DFT results

When triclinic C8H7ClO2Ru (space group P-1) is calculated with HSE06+D3(BJ) (remark: doubtful), the CBM effective mass is 3.15 m_e.